DFT results

crystal & symmetry & functional & colour CIELAB (L*) & colour CIELAB (a*) & colour CIELAB (b*) & colour CIELAB (C*) \\
\hline
Y$_2$MgFeC & P4/mmm & r2SCAN & 77 & -2 & 1 & 2 \\
Cs$_3$AgSn$_2$Cl$_9$ & P$\bar{3}$m1 & r2SCAN+rVV10 & 40 & 14 & -11 & 17 \\